First-principles data

Na-Mg-Bi compound NaMg2Bi2 (P-3m1, #164)
functional: r²SCAN+rVV10
net magnetic moment: 0.00 μB per formula unit

Ni-Pd compound Ni3Pd4 (C2/m, #12)
functional: r²SCAN
magnetic moment: 3.92 μB per formula unit

Y2Te2S (Pbcn)
functional: r²SCAN+rVV10
net moment per formula unit: 0.00 μB

strontium nickel indium fluoride SrNiInF7 (C2/c, #15)
functional: PBE+U
remark: another spin order may be lower
total spin moment: 2.0 μB per formula unit

Y20Si11Sb (Amm2)
functional: r²SCAN
net moment per formula unit: 0.00 μB

chromium niobium vanadium oxide CrNbVO6 (P42nm, #102)
functional: r²SCAN+U
total spin moment: 4.00 μB/formula unit

Ta2MoPd9 (P4/mmm)
functional: GGA-PBEsol
remark: another spin order may be lower
magnetic moment per formula unit: 3.86 μB

MnP-type FeP (Pnma, #62)
functional: PBE+D2
magnetic moment: 0.00 μB per formula unit